Calculated properties

At the r2SCAN+U level, Li₃Co₄O₇ in No. 8 shows a unit cell volume of 231.0 Å³, a number of atoms in the cell of 28 and a volume per atom of 8.250 Å³.
At the DFT (PBEsol) level, ZrPtGe in P42/mmc shows a cell volume V (6 atoms) of 118.8 Å³.
At the revPBE level, tetragonal SrTiO₃ in No. 140 shows a unit cell volume (Z = 4) of 248.9 Å³.
At the DFT (PBE) level, La₂Nb₂O₉ in No. 12 shows a volume of the unit cell of 392.9 Å³ and a number of formula units Z of 2.
At the PET-OMAD-S (machine-learned potential) level, Li₂MgHgBi₂ in No. 115 shows a conventional cell volume of 156.8 Å³ and a number of formula units Z of 1.
According to B3LYP, InAlAsSb in Pmm2 has a cell volume of 238.2 Å³, a number of formula units Z of 2 and a volume per atom of 29.77 Å³.
According to DFT (PBEsol), PtAg₅ in No. 12 (remark: doubtful: two programs disagree under PBEsol) has a volume of the conventional unit cell of 194.9 Å³, a number of atoms in the cell of 12 and a volume per atom of 16.24 Å³.
At the HSE06 hybrid DFT level, Sc(C2H3O3N2)(OH)F in P-1 shows a unit cell volume of 417.2 Å³ and a number of formula units Z of 2.
At the SevenNet-0 (machine-learned potential) level, Ba₄MnCuSi₆ in No. 42 (remark: not the ground state) shows a unit cell volume (48 atoms) of 1240 Å³.
According to DFT (PBEsol), Ca₃Hg₂ in No. 127 has a unit cell volume of 291.7 Å³ and a number of atoms in the cell of 10.
According to r2SCAN meta-GGA, ZrRh4Sn6 in I-42m has a unit cell volume (Z = 2) of 456.1 Å³ and a volume per atom of 20.73 Å³.
According to DFT-LDA, PtNiSi in F-43m has a unit cell volume (Z = 4) of 166.9 Å³.